Calculated properties

DFT (r2SCAN) gives La2Au4GeSi3 (No. 115) a Ge 4s orbital occupancy per atom of 1.6, an E_F-referenced center of mass of the occupied Ge 4s partial DOS of -8.68 eV, a Ge 4p orbital occupancy per atom of 2.8, an E_F-referenced center of mass of the occupied Ge 4p partial DOS of -3.84 eV, a Si 3p orbital occupancy per atom of 3.0 and an E_F-referenced center of mass of the occupied Si 3p partial DOS of -3.60 eV.
r2SCAN+rVV10 gives C11H5N3O4 (P-1) a N 2p orbital occupancy per atom of 2.9 and a band center ε_2p − E_VBM of occupied N states of -4.25 eV.
DFT (r2SCAN) predicts that RbGaH3 (No. 44) has a Rb 4p orbital occupancy per atom of 6.0, a band center ε_4p − E_VBM of occupied Rb states of -10.64 eV, a Ga 4s orbital occupancy per atom of 1.0, a band center ε_4s − E_VBM of occupied Ga states of -6.21 eV, a Ga 4p orbital occupancy per atom of 2.2 and a band center ε_4p − E_VBM of occupied Ga states of -1.52 eV.
DFT (r2SCAN) gives CaAl2O(BO3)2 (No. 167) an Al 3p orbital occupancy per atom of 0.7, a band center ε_3p − E_VBM of occupied Al states of -3.33 eV, a B 2p orbital occupancy per atom of 1.0, a band center ε_2p − E_VBM of occupied B states of -4.58 eV, an O 2p orbital occupancy per atom of 5.1 and a band center ε_2p − E_VBM of occupied O states of -2.66 eV.
DFT (r2SCAN) gives La2RuZn (P21/m) a La 5d orbital occupancy per atom of 2.3, an E_F-referenced center of mass of the occupied La 5d partial DOS of -1.73 eV, a La 4f orbital occupancy per atom of 0.2, an E_F-referenced center of mass of the occupied La 4f partial DOS of -1.42 eV, a Ru 4d orbital occupancy per atom of 7.5 and an E_F-referenced center of mass of the occupied Ru 4d partial DOS of -1.78 eV.
DFT (r2SCAN) gives Ir6Ga3Sn2B2 (No. 189) an Ir 5d orbital occupancy per atom of 8.0, an E_F-referenced center of mass of the occupied Ir 5d partial DOS of -3.08 eV, a Ga 4s orbital occupancy per atom of 1.1, an E_F-referenced center of mass of the occupied Ga 4s partial DOS of -6.80 eV, a Ga 4p orbital occupancy per atom of 2.0 and an E_F-referenced center of mass of the occupied Ga 4p partial DOS of -4.18 eV.
DFT (r2SCAN) predicts that MgAu7Ga2Bi2 (No. 12) has an Au 5d orbital occupancy per atom of 9.7, an E_F-referenced center of mass of the occupied Au 5d partial DOS of -4.83 eV, a Ga 4s orbital occupancy per atom of 1.5, an E_F-referenced center of mass of the occupied Ga 4s partial DOS of -6.32 eV, a Ga 4p orbital occupancy per atom of 2.2 and an E_F-referenced center of mass of the occupied Ga 4p partial DOS of -3.49 eV.
DFT (r2SCAN) gives Fr2Hf(BO3)2 (No. 166) a Hf 5d orbital occupancy per atom of 1.7, a band center ε_5d − E_VBM of occupied Hf states of -3.98 eV, a B 2p orbital occupancy per atom of 1.0, a band center ε_2p − E_VBM of occupied B states of -4.63 eV, an O 2p orbital occupancy per atom of 5.0 and a band center ε_2p − E_VBM of occupied O states of -2.91 eV.
DFT (r2SCAN) gives Sr2RuAgN (No. 123) a Ru 4d orbital occupancy per atom of 7.3, an E_F-referenced center of mass of the occupied Ru 4d partial DOS of -1.85 eV, an Ag 4d orbital occupancy per atom of 9.9, an E_F-referenced center of mass of the occupied Ag 4d partial DOS of -4.84 eV, a N 2p orbital occupancy per atom of 4.2 and an E_F-referenced center of mass of the occupied N 2p partial DOS of -4.26 eV.
DFT (r2SCAN) predicts that SrBeNpN3 (No. 11) has a Np 6d orbital occupancy per atom of 1.8, a band center ε_6d − E_VBM of occupied Np states of -3.50 eV, a Np 5f orbital occupancy per atom of 3.8, a band center ε_5f − E_VBM of occupied Np states of -1.24 eV, a N 2p orbital occupancy per atom of 4.0 and a band center ε_2p − E_VBM of occupied N states of -2.87 eV.
r2SCAN+rVV10 gives RbLiYCl5 (No. 15) a Rb 4p orbital occupancy per atom of 6.0, a band center ε_4p − E_VBM of occupied Rb states of -8.07 eV, an Y 4d orbital occupancy per atom of 1.6, a Cl 3p orbital occupancy per atom of 5.6 and a band center ε_3p − E_VBM of occupied Cl states of -0.99 eV.
r2SCAN+U+rVV10 gives MnGa2Br6Cl2 (C2/m) a Mn 3d orbital occupancy per atom of 5.2, a band center ε_3d − E_VBM of occupied Mn states of -3.10 eV, a Ga 4s orbital occupancy per atom of 0.9, a band center ε_4s − E_VBM of occupied Ga states of -7.58 eV, a Ga 4p orbital occupancy per atom of 1.6 and a Br 4p orbital occupancy per atom of 5.3.
DFT (r2SCAN) predicts that Sc2Fe5SiB2 (No. 55) has a B 2p orbital occupancy per atom of 2.8 and an E_F-referenced center of mass of the occupied B 2p partial DOS of -3.68 eV.
DFT (r2SCAN) gives Ca2MgTeO6 (P21/c) a Te 5s orbital occupancy per atom of 0.6, a band center ε_5s − E_VBM of occupied Te states of -8.77 eV, a Te 5p orbital occupancy per atom of 1.2, a band center ε_5p − E_VBM of occupied Te states of -4.89 eV, an O 2p orbital occupancy per atom of 5.2 and a band center ε_2p − E_VBM of occupied O states of -1.79 eV.
DFT (r2SCAN) predicts that Y3Fe2Ge7 (Cmmm) has a Ge 4p orbital occupancy per atom of 2.8 and an E_F-referenced center of mass of the occupied Ge 4p partial DOS of -3.28 eV.
DFT (r2SCAN) gives Sc4SbSe2S (No. 10) a Sc 3d orbital occupancy per atom of 1.9, an E_F-referenced center of mass of the occupied Sc 3d partial DOS of -3.11 eV, a Sb 5s orbital occupancy per atom of 1.5, an E_F-referenced center of mass of the occupied Sb 5s partial DOS of -10.25 eV, a Sb 5p orbital occupancy per atom of 4.0 and an E_F-referenced center of mass of the occupied Sb 5p partial DOS of -3.16 eV.
DFT (r2SCAN) predicts that La5Pb3I (No. 193) has a La 5d orbital occupancy per atom of 2.1, an E_F-referenced center of mass of the occupied La 5d partial DOS of -1.69 eV, a La 4f orbital occupancy per atom of 0.1, an E_F-referenced center of mass of the occupied La 4f partial DOS of -1.16 eV, a Pb 6s orbital occupancy per atom of 1.5 and an E_F-referenced center of mass of the occupied Pb 6s partial DOS of -8.25 eV.
DFT (r2SCAN) predicts that Ba3Bi2O6 (No. 139) has a Ba 5p orbital occupancy per atom of 5.9, a band center ε_5p − E_VBM of occupied Ba states of -13.74 eV, a Bi 6s orbital occupancy per atom of 1.6, a band center ε_6s − E_VBM of occupied Bi states of -9.74 eV, a Bi 6p orbital occupancy per atom of 1.5 and a band center ε_6p − E_VBM of occupied Bi states of -5.15 eV.
DFT (r2SCAN) predicts that La3Mg5 (No. 65) has a La 5d orbital occupancy per atom of 3.0, an E_F-referenced center of mass of the occupied La 5d partial DOS of -1.11 eV, a La 4f orbital occupancy per atom of 0.1 and an E_F-referenced center of mass of the occupied La 4f partial DOS of -0.64 eV.
DFT (r2SCAN) gives Sc4BiSb2Se (No. 10) a Sc 3d orbital occupancy per atom of 1.8, an E_F-referenced center of mass of the occupied Sc 3d partial DOS of -2.72 eV, a Bi 6s orbital occupancy per atom of 1.7, an E_F-referenced center of mass of the occupied Bi 6s partial DOS of -11.57 eV, a Bi 6p orbital occupancy per atom of 4.0 and an E_F-referenced center of mass of the occupied Bi 6p partial DOS of -2.89 eV.
r2SCAN+U predicts that Ga4Cr2O9 (No. 165) has an O 2p orbital occupancy per atom of 5.0 and a band center ε_2p − E_VBM of occupied O states of -3.30 eV.
r2SCAN+rVV10 gives LaYTe3 (No. 62) a La 5d orbital occupancy per atom of 1.9, a La 4f orbital occupancy per atom of 0.2, a band center ε_4f − E_VBM of occupied La states of -1.66 eV, an Y 4d orbital occupancy per atom of 1.8, a Te 5s orbital occupancy per atom of 1.7 and a band center ε_5s − E_VBM of occupied Te states of -10.69 eV.
DFT (r2SCAN) gives La2Ni3PdSb4 (No. 115) a La 5d orbital occupancy per atom of 2.3, an E_F-referenced center of mass of the occupied La 5d partial DOS of -2.74 eV, a La 4f orbital occupancy per atom of 0.2, an E_F-referenced center of mass of the occupied La 4f partial DOS of -1.76 eV, a Ni 3d orbital occupancy per atom of 9.0 and an E_F-referenced center of mass of the occupied Ni 3d partial DOS of -1.92 eV.
DFT (r2SCAN) predicts that Sr2MgAl2 (No. 71) has an Al 3p orbital occupancy per atom of 3.0 and an E_F-referenced center of mass of the occupied Al 3p partial DOS of -1.70 eV.
r2SCAN+rVV10 predicts that C11H15N3O6 (P-1) has a C 2p orbital occupancy per atom of 2.7, a band center ε_2p − E_VBM of occupied C states of -5.16 eV, a H 1s orbital occupancy per atom of 0.5, a band center ε_1s − E_VBM of occupied H states of -6.47 eV, an O 2p orbital occupancy per atom of 4.7 and a band center ε_2p − E_VBM of occupied O states of -4.01 eV.
DFT (r2SCAN) gives Y4Ge5Si2 (No. 10) a Si 3p orbital occupancy per atom of 2.9 and an E_F-referenced center of mass of the occupied Si 3p partial DOS of -4.12 eV.
r2SCAN+rVV10 predicts that RbK3Tl4Cl8 (R-3m) has a Rb 4p orbital occupancy per atom of 6.0, a band center ε_4p − E_VBM of occupied Rb states of -9.07 eV, a K 3p orbital occupancy per atom of 6.0, a band center ε_3p − E_VBM of occupied K states of -11.92 eV, a Tl 6s orbital occupancy per atom of 1.9 and a band center ε_6s − E_VBM of occupied Tl states of -3.06 eV.
r2SCAN+rVV10 predicts that Fr4CdBi2 (No. 166) has a Cd 4d orbital occupancy per atom of 10, a band center ε_4d − E_VBM of occupied Cd states of -8.74 eV, a Bi 6s orbital occupancy per atom of 1.9, a band center ε_6s − E_VBM of occupied Bi states of -9.69 eV, a Bi 6p orbital occupancy per atom of 4.5 and a band center ε_6p − E_VBM of occupied Bi states of -0.73 eV.
DFT (r2SCAN) gives Sc3Mn3Al7Si5 (P63/mmc) a Si 3p orbital occupancy per atom of 2.9 and an E_F-referenced center of mass of the occupied Si 3p partial DOS of -4.04 eV.
r2SCAN+U predicts that BaNi2(PO4)2 (No. 148) has an O 2p orbital occupancy per atom of 5.1 and a band center ε_2p − E_VBM of occupied O states of -2.96 eV.
r2SCAN+rVV10 gives ordered Mg0.5Zn0.5Se (No. 115) a Zn 3d orbital occupancy per atom of 10, a band center ε_3d − E_VBM of occupied Zn states of -5.97 eV, a Se 4p orbital occupancy per atom of 5.3 and a band center ε_4p − E_VBM of occupied Se states of -1.87 eV.
r2SCAN+U gives Pb2Mo(PO4)(P2O7) (No. 14) a P 3p orbital occupancy per atom of 1.1, a band center ε_3p − E_VBM of occupied P states of -6.25 eV, an O 2p orbital occupancy per atom of 5.0 and a band center ε_2p − E_VBM of occupied O states of -4.01 eV.